Calculated properties

Crystal, Theory, Remark, Result
Ir3Si4 (100) [Pnma]/TlBr (100) [Pm-3m] interface, r2SCAN+rVV10 with HSE06 band edges, this method failed a lab check: a barrier's change between two metals on one substrate, Schottky barrier Φp 1.69 eV
Tl3La/amorphous HfO2, r2SCAN with HSE06 band edges, a learned potential made the glass; doubtful, Schottky barrier Φp 4.473 eV
Zn3Mo/amorphous ZrO2, r2SCAN with HSE06 band edges, a learned potential made the glass; doubtful, Schottky barrier Φp 4.011 eV
interface between amorphous Al0.8Ga0.2O1.29N0.14 and GaN, r2SCAN with hybrid band edges, a learned potential made the glass, valence band offset of GaN with respect to Al0.8Ga0.2O1.29N0.14 1.211 eV